When NdCoSb2 (#129) is calculated with r²SCAN, the B0 is 74 GPa.